DFT results

YFe3 in #194; r2SCAN; elastic constant (C11) 183 GPa; elastic constant (C12) 76.4 GPa; elastic constant (C13) 66.8 GPa; elastic constant (C33) 214 GPa; elastic constant (C44) 48.8 GPa